First-principles data

According to r2SCAN with HSE06 band edges, Cu_i in ReO3-type ScF3 has a zero-phonon transition energy for electron capture by the q = +2 defect of 5.01 eV, a Franck–Condon shift for electron capture at charge +2 of 1.84 eV, a ⟨ħω⟩ (e⁻ capture, initial q = +2) of 51 meV, a lower bound on the electron–phonon coupling strength (Huang–Rhys S) for electron capture at defect charge +2 of 35.8, a classical activation energy for non-radiative electron capture by a centre of charge +2 of 1.37 eV and a PL peak position for radiative electron capture by the +2 charge state of 3.17 eV.
According to r2SCAN with HSE06 band edges, O_i in La2Zr2O7 in C2/m, monoclinic (remark: further charges may be stable) has a zero-phonon transition energy for electron capture by the q = 0 defect of 2.95 eV.
At the r2SCAN with HSE06 band edges level, Mn_Mg in CaMgSi2O6 diopside shows a zero-phonon transition energy for electron capture by the q = +1 defect of 4.08 eV, a Franck–Condon shift for electron capture at charge +1 of 1.41 eV, a ⟨ħω⟩ (e⁻ capture, initial q = +1) of 84 meV, a lower bound on the electron–phonon coupling strength (Huang–Rhys S) for electron capture at defect charge +1 of 16.8, a classical activation energy for non-radiative electron capture by a centre of charge +1 of 1.26 eV and a PL peak position for radiative electron capture by the +1 charge state of 2.67 eV.
According to r2SCAN+rVV10 with HSE06 band edges, Va_H in C6H6NNaO3S in P21/c, monoclinic (Wyckoff position 4e at (0.14, 0.08, 0.8)) (remark: further charges may be stable) has a zero-phonon transition energy for electron capture by the q = 0 defect of 1.39 eV, a Franck–Condon shift for electron capture at charge 0 of 0.50 eV, a ⟨ħω⟩ (e⁻ capture, initial q = 0) of 84 meV, a classical activation energy for non-radiative electron capture by a centre of charge 0 of 0.39 eV, a PL peak position for radiative electron capture by the 0 charge state of 0.89 eV and a PL FWHM (300 K, electron capture, initial charge 0) of 0.50 eV.
At the r2SCAN with HSE06 band edges level, F_O in pseudowollastonite (CaSiO3) in C2/c, monoclinic (8f lattice site located at 0.15, 0.15, 0.19) shows a zero-phonon line energy E_ZPL for capture of a hole by the defect with charge -1 of 4.50 eV, a relaxation energy E_rel (hole capture, initial charge -1) of 2.13 eV, an average vibrational quantum for hole capture by a center of charge -1 of 62 meV, a Huang–Rhys factor (lower bound) for hole capture in the -1 charge state of 34.1, a classical barrier height E_b for nonradiative h⁺ capture at q = -1 of 0.66 eV and a PL peak position for radiative hole capture by the -1 charge state of 2.37 eV.
At the r2SCAN with HSE06 band edges level, F_O in CaCu2O4 in I41/a, tetragonal shows a zero-phonon line energy E_ZPL for capture of a hole by the defect with charge 0 of 1.58 eV, a relaxation energy E_rel (hole capture, initial charge 0) of 0.11 eV, a PL peak position for radiative hole capture by the 0 charge state of 1.47 eV and a photoluminescence linewidth at 300 K for recombination of a valence-band hole with the defect in charge state 0 of 0.18 eV.
According to r2SCAN+rVV10 with HSE06 band edges, N_S in Ba2SeS in R-3m, rhombohedral has a zero-phonon line energy E_ZPL for capture of a hole by the defect with charge -1 of 1.82 eV, a relaxation energy E_rel (hole capture, initial charge -1) of 0.58 eV, an average vibrational quantum for hole capture by a center of charge -1 of 16 meV, a Huang–Rhys factor (lower bound) for hole capture in the -1 charge state of 35.8, a classical barrier height E_b for nonradiative h⁺ capture at q = -1 of 0.65 eV and a PL peak position for radiative hole capture by the -1 charge state of 1.24 eV.
According to HSE06, Zr_Sc in C-type Sc2O3 (8a (0, 0, 0)) has a zero-phonon line energy E_ZPL for capture of a hole by the defect with charge 0 of 5.09 eV, a relaxation energy E_rel (hole capture, initial charge 0) of 1.09 eV, an average vibrational quantum for hole capture by a center of charge 0 of 64 meV, a Huang–Rhys factor (lower bound) for hole capture in the 0 charge state of 16.9, a classical barrier height E_b for nonradiative h⁺ capture at q = 0 of 3.68 eV and a PL peak position for radiative hole capture by the 0 charge state of 4.00 eV.
According to r2SCAN with HSE06 band edges, Sr vacancy in Sr2GeO4 in Fddd has a zero-phonon transition energy for electron capture by the q = -1 defect of 2.96 eV, a Franck–Condon shift for electron capture at charge -1 of 1.22 eV, a ⟨ħω⟩ (e⁻ capture, initial q = -1) of 51 meV, a lower bound on the electron–phonon coupling strength (Huang–Rhys S) for electron capture at defect charge -1 of 23.7, a classical activation energy for non-radiative electron capture by a centre of charge -1 of 0.62 eV and a PL peak position for radiative electron capture by the -1 charge state of 1.74 eV.
At the r2SCAN with HSE06 band edges level, Bi vacancy in Bi2CuSbO6 in P21/c (remark: further charges may be stable) shows a zero-phonon transition energy for electron capture by the q = -2 defect of 1.14 eV, a Franck–Condon shift for electron capture at charge -2 of 0.25 eV, a ⟨ħω⟩ (e⁻ capture, initial q = -2) of 69 meV, a classical activation energy for non-radiative electron capture by a centre of charge -2 of 0.78 eV, a PL peak position for radiative electron capture by the -2 charge state of 0.89 eV and a PL FWHM (300 K, electron capture, initial charge -2) of 0.33 eV.
According to r2SCAN with HSE06 band edges, N_O in AuOF in R-3, rhombohedral has a zero-phonon line energy E_ZPL for capture of a hole by the defect with charge -1 of 2.57 eV, a relaxation energy E_rel (hole capture, initial charge -1) of 0.53 eV, an average vibrational quantum for hole capture by a center of charge -1 of 52 meV, a Huang–Rhys factor (lower bound) for hole capture in the -1 charge state of 10.3 and a PL peak position for radiative hole capture by the -1 charge state of 2.04 eV.
At the r2SCAN with HSE06 band edges level, Sb on Sn's site in Hf3SnO8 in P2 shows a zero-phonon line energy E_ZPL for capture of a hole by the defect with charge -1 of 3.53 eV, a relaxation energy E_rel (hole capture, initial charge -1) of 1.07 eV, an average vibrational quantum for hole capture by a center of charge -1 of 66 meV, a Huang–Rhys factor (lower bound) for hole capture in the -1 charge state of 16.3 and a PL peak position for radiative hole capture by the -1 charge state of 2.45 eV.